Computed values

With GFN1-xTB (tight binding), we obtain for zincblende Si<sub>0.5</sub>Ge<sub>0.5</sub> a volume of the unit cell (8 atoms) of 185.1 Å³.

Calculations on orthorhombic cadmium(II) telluride (Pnma, no. 62) with DFT-LDA yield a unit cell volume (8 atoms) of 248.5 Å³ and a volume per atom of 31.07 Å³.

Calculations on La3Ni7B2 (R-3m) with r2SCAN meta-GGA yield a volume of the conventional unit cell (hexagonal axes) of 509.0 Å³ and a number of atoms in the cell of 36.

Calculations on orthorhombic MgSbAs (I2<sub>1</sub>2<sub>1</sub>2<sub>1</sub>, no. 24) with r2SCAN meta-GGA yield a conventional cell volume of 328.0 Å³ and a number of formula units Z of 4.

With DFT (PBEsol), we obtain for orthorhombic LuZrSi<sub>2</sub> (Amm2, no. 38) a cell volume (8 atoms) of 145.5 Å³ and a volume per atom of 18.18 Å³.

Calculations on orthorhombic C<sub>14</sub>H<sub>8</sub>N<sub>2</sub>O<sub>8</sub> (Aea2, no. 41) with r²SCAN+rVV10 yield a cell volume (Z = 4) of 1249 Å³.

With r2SCAN meta-GGA, we obtain for Ti4Nb2Mo (P-1) a unit cell volume of 119.6 Å³ and a number of formula units Z of 1.

With HSE06 hybrid DFT, we obtain for rhombohedral ScIn<sub>3</sub>O<sub>6</sub> (R3, no. 146) a cell volume (hexagonal axes) of 372.9 Å³ and a number of formula units Z of 3.